Simulation summary

rhombohedral V₂AuN (R-3m) by r2SCAN => V 3d projected DOS at the Fermi level (states/eV per V atom) 0.67, Au 5d projected DOS at the Fermi level (states/eV per Au atom) 0.11, N 2p projected DOS at the Fermi level (states/eV per N atom) 0.064
tetragonal TaVPd₆ (P4/mmm), Nb_Ta, substitution level 1/4 by WC => density of electronic states g(E) within roughly 0.4 eV on either side of the Fermi level 0.771 states/eV per atom, net spin magnetization integrated over the cell 8.96 μB, maximum local spin moment 2.004 μB
tetragonal Hf₅Zn₄In (P4/mmm) by r2SCAN => second-order elastic constant C11 153 GPa, second-order elastic constant C12 99.1 GPa, second-order elastic constant C13 110 GPa, second-order elastic constant C33 133 GPa, second-order elastic constant C44 81.0 GPa, second-order elastic constant C66 77.1 GPa
orthorhombic Bi₂OSe₂ (Cmc2₁), 300 K by r²SCAN+rVV10 => phonon frequency below which 50% of the heat is carried for a grain size of 100 nm 33 cm⁻¹, phonon frequency below which 90% of the heat is carried for a grain size of 100 nm 135 cm⁻¹